Task: estimate the r2SCAN+D4 result for NbNTeO7 (C2, No. 5).
Answer: unit cell volume (20 atoms) 286.6 Å³